{"formula": "triclinic C₁₄H₂₀Cl₄N₂O₄U", "sg": "P1̄, No. 2", "xc": "r2SCAN+rVV10", "field gradient Vzz (N) [×10²¹ V/m²]": 1.83, "field gradient's asymmetry (N)": 0.45, "quadrupole coupling size (N) [MHz]": 0.902, "highest NQR line (N) [MHz]": 0.777, "field gradient Vzz (U) [×10²¹ V/m²]": 73.5, "field gradient's asymmetry (U)": 0.04}
{"formula": "CrSn2V3(PO4)6", "sg": "P1", "xc": "r2SCAN+U", "field gradient Vzz (Cr) [×10²¹ V/m²]": -0.43, "field gradient's asymmetry (Cr)": 0.50, "quadrupole coupling size (Cr) [MHz]": 1.57, "highest NQR line (Cr) [MHz]": 0.817}
{"formula": "cubic barium nickel antimonide (BaNiSb)", "sg": "P2₁3, No. 198", "xc": "r2SCAN+rVV10", "field gradient Vzz (Ba) [×10²¹ V/m²]": -2.60, "field gradient's asymmetry (Ba)": 0.00, "quadrupole coupling size (Ba) [MHz]": 14.9, "highest NQR line (Ba) [MHz]": 7.43, "field gradient Vzz (Ni) [×10²¹ V/m²]": 1.34, "field gradient's asymmetry (Ni)": 0.00}
{"formula": "cubic intermetallic CsPdHg₃", "sg": "Pm3̄m, No. 221", "xc": "r2SCAN", "field gradient Vzz (Cs) [×10²¹ V/m²]": 0.00, "field gradient Vzz (Pd) [×10²¹ V/m²]": 0.00}
{"formula": "tetragonal intermetallic Rh₂MnIn", "sg": "P4/mmm, No. 123", "xc": "r2SCAN", "field gradient Vzz (Rh) [×10²¹ V/m²]": -0.52, "field gradient's asymmetry (Rh)": 0.00, "field gradient Vzz (Mn) [×10²¹ V/m²]": 0.96, "field gradient's asymmetry (Mn)": 0.00, "quadrupole coupling size (Mn) [MHz]": 7.63, "highest NQR line (Mn) [MHz]": 2.29}
{"formula": "monoclinic strontium gallium germanide (Sr₃Ga₄Ge₂)", "sg": "C2/m, No. 12", "xc": "r2SCAN", "field gradient Vzz (Ge) [×10²¹ V/m²]": -4.64, "field gradient's asymmetry (Ge)": 0.35, "quadrupole coupling size (Ge) [MHz]": 22.0, "highest NQR line (Ge) [MHz]": 3.63}
{"formula": "cubic sodium mercury fluoride (Na₆HgF₈)", "sg": "Fm3̄m, No. 225", "xc": "r2SCAN", "field gradient Vzz (Na) [×10²¹ V/m²]": 0.174, "field gradient's asymmetry (Na)": 0.49, "quadrupole coupling size (Na) [MHz]": 0.437, "highest NQR line (Na) [MHz]": 0.227, "field gradient Vzz (Hg) [×10²¹ V/m²]": 0.00}
{"formula": "tetragonal barium manganese bromide (BaMnBr₄)", "sg": "I4₁/amd, No. 141", "xc": "r2SCAN+U+rVV10", "field gradient Vzz (Ba) [×10²¹ V/m²]": 0.116, "field gradient's asymmetry (Ba)": 0.00, "quadrupole coupling size (Ba) [MHz]": 0.661, "highest NQR line (Ba) [MHz]": 0.330, "field gradient Vzz (Mn) [×10²¹ V/m²]": -2.08, "field gradient's asymmetry (Mn)": 0.00}
{"formula": "LaCu2InGe", "sg": "P4/nmm", "xc": "r2SCAN", "field gradient Vzz (La) [×10²¹ V/m²]": 6.64, "field gradient's asymmetry (La)": 0.00, "quadrupole coupling size (La) [MHz]": 33.1, "highest NQR line (La) [MHz]": 7.09, "field gradient Vzz (In) [×10²¹ V/m²]": -8.69, "field gradient's asymmetry (In)": 0.00}
{"formula": "Ba4NTe2", "sg": "I4/mmm", "xc": "r2SCAN+rVV10", "field gradient Vzz (N) [×10²¹ V/m²]": 1.73, "field gradient's asymmetry (N)": 0.00, "quadrupole coupling size (N) [MHz]": 0.857, "highest NQR line (N) [MHz]": 0.643, "field gradient Vzz (Te) [×10²¹ V/m²]": -7.72, "field gradient's asymmetry (Te)": 0.00}
{"formula": "Ti5Co6Ni", "sg": "Immm", "xc": "r2SCAN", "field gradient Vzz (Ni) [×10²¹ V/m²]": 3.72, "field gradient's asymmetry (Ni)": 0.70, "quadrupole coupling size (Ni) [MHz]": 14.6, "highest NQR line (Ni) [MHz]": 7.86}
{"formula": "trigonal NbV₃C₂As₂", "sg": "P3m1, No. 156", "xc": "r2SCAN", "field gradient Vzz (Nb) [×10²¹ V/m²]": 2.71, "field gradient's asymmetry (Nb)": 0.00, "quadrupole coupling size (Nb) [MHz]": 21.0, "highest NQR line (Nb) [MHz]": 3.49}
{"formula": "trigonal intermetallic SrMgIn₂Ga₂", "sg": "P3̄m1, No. 164", "xc": "r2SCAN", "field gradient Vzz (Ga) [×10²¹ V/m²]": 3.28, "field gradient's asymmetry (Ga)": 0.00, "quadrupole coupling size (Ga) [MHz]": 13.5, "highest NQR line (Ga) [MHz]": 6.77}
{"formula": "monoclinic magnesium scandium vanadium oxide (MgSc₂V₂O₈)", "sg": "C2, No. 5", "xc": "r2SCAN+U", "field gradient Vzz (Mg) [×10²¹ V/m²]": 1.61, "field gradient's asymmetry (Mg)": 0.67, "quadrupole coupling size (Mg) [MHz]": 7.74, "highest NQR line (Mg) [MHz]": 2.16}
{"formula": "monoclinic intermetallic Mg₈PdZn₂", "sg": "C2/m, No. 12", "xc": "r2SCAN", "field gradient Vzz (Pd) [×10²¹ V/m²]": -2.17, "field gradient's asymmetry (Pd)": 0.87, "quadrupole coupling size (Pd) [MHz]": 34.7, "highest NQR line (Pd) [MHz]": 9.38, "field gradient Vzz (Zn) [×10²¹ V/m²]": 2.09, "field gradient's asymmetry (Zn)": 0.61}
{"formula": "Ti2Rh5GaB2", "sg": "P4/mbm", "xc": "r2SCAN", "field gradient Vzz (Ti) [×10²¹ V/m²]": 3.31, "field gradient's asymmetry (Ti)": 0.62, "quadrupole coupling size (Ti) [MHz]": 19.8, "highest NQR line (Ti) [MHz]": 4.07, "field gradient Vzz (Ga) [×10²¹ V/m²]": 3.71, "field gradient's asymmetry (Ga)": 0.02}
{"formula": "monoclinic La₃AsO₃", "sg": "C2/m, No. 12", "xc": "r2SCAN", "field gradient Vzz (As) [×10²¹ V/m²]": 2.82, "field gradient's asymmetry (As)": 0.50, "quadrupole coupling size (As) [MHz]": 21.2, "highest NQR line (As) [MHz]": 11.0}
{"formula": "cubic lutetium ruthenium oxide (Lu₂Ru₂O₇)", "sg": "Fd3̄m, No. 227", "xc": "r2SCAN", "field gradient Vzz (Lu) [×10²¹ V/m²]": -26.0, "field gradient's asymmetry (Lu)": 0.07, "quadrupole coupling size (Lu) [MHz]": 2190, "highest NQR line (Lu) [MHz]": 469, "field gradient Vzz (Ru) [×10²¹ V/m²]": -14.8, "field gradient's asymmetry (Ru)": 0.05}
{"formula": "FrGdGeS4", "sg": "P212121", "xc": "r2SCAN+rVV10", "field gradient Vzz (Ge) [×10²¹ V/m²]": -2.78, "field gradient's asymmetry (Ge)": 0.81, "quadrupole coupling size (Ge) [MHz]": 13.2, "highest NQR line (Ge) [MHz]": 2.07}
{"formula": "Y11Co4In9", "sg": "Cmmm", "xc": "r2SCAN", "field gradient Vzz (Co) [×10²¹ V/m²]": 1.03, "field gradient's asymmetry (Co)": 0.82, "quadrupole coupling size (Co) [MHz]": 10.5, "highest NQR line (Co) [MHz]": 2.09}
{"formula": "tetragonal yttrium vanadium germanide (YV₂Ge₂)", "sg": "I4/mmm, No. 139", "xc": "r2SCAN", "field gradient Vzz (Ge) [×10²¹ V/m²]": 8.00, "field gradient's asymmetry (Ge)": 0.00, "quadrupole coupling size (Ge) [MHz]": 37.9, "highest NQR line (Ge) [MHz]": 6.32}
{"formula": "rhombohedral CeMo₃(BO₃)₄", "sg": "R32, No. 155", "xc": "r2SCAN+U", "field gradient Vzz (Mo) [×10²¹ V/m²]": -2.10, "field gradient's asymmetry (Mo)": 0.26, "quadrupole coupling size (Mo) [MHz]": 1.12, "highest NQR line (Mo) [MHz]": 0.331}
{"formula": "hexagonal silver chromium selenide (AgCrSe₂)", "sg": "P6₃/mmc, No. 194", "xc": "r2SCAN", "field gradient Vzz (Se) [×10²¹ V/m²]": 8.80, "field gradient's asymmetry (Se)": 0.00}
{"formula": "tetragonal Fr₂TaSCl₅", "sg": "I4mm, No. 107", "xc": "r2SCAN+rVV10", "field gradient Vzz (Fr) [×10²¹ V/m²]": -4.16, "field gradient's asymmetry (Fr)": 0.88, "field gradient Vzz (Ta) [×10²¹ V/m²]": -21.7, "field gradient's asymmetry (Ta)": 0.00, "quadrupole coupling size (Ta) [MHz]": 1663, "highest NQR line (Ta) [MHz]": 356}